Computed values

According to r²SCAN, tetragonal La₂CrIr₃P₄ in P4̄m2 has a unit cell volume of 172.5 Å³ and a number of formula units Z of 1.